SnP3O9 in P-6c2, no. 188 was studied in r²SCAN (remark: has imaginary modes), where its minimum phonon frequency (negative if imaginary) equals -139 cm^-1.
Ba2Ga2O5 in Imma was studied in r²SCAN (remark: has imaginary modes), where its minimum phonon frequency (negative if imaginary) equals -195 cm^-1, its maximum phonon frequency equals 874 cm^-1 and its highest long-wavelength LO phonon frequency ωLO equals 874 cm^-1.